First-principles data

Compound  Space group  Functional  Remark  Result
Ba6Ge2NF  P21/c  r²SCAN+SOC  The undoped crystal's own electrons and holes change the coefficient by 10 μV/K or more up to 10¹⁸ per cm³ at 600 K and up to 10¹⁹ at 900 K, and the second set's often at heavier doping and lower temperature too. Those values hang on the gap, and on giving electrons and holes the same relaxation time. r2SCAN usually makes a gap too narrow. HSE06 gives these bands a gap of 0.78 eV  ratio of electrical conductivity to relaxation time at room temperature without doping 1.8e-05 ×10¹⁸ per Ω m s; ratio of electrical conductivity to relaxation time at 600 K without doping 0.020 ×10¹⁸ per Ω m s; ratio of electrical conductivity to relaxation time at 900 K without doping 0.26 ×10¹⁸ per Ω m s
Zn2SnGeP4  I-4  r²SCAN+SOC  -  ratio of electrical conductivity to relaxation time at 900 K without doping 0.0023 ×10¹⁸ per Ω m s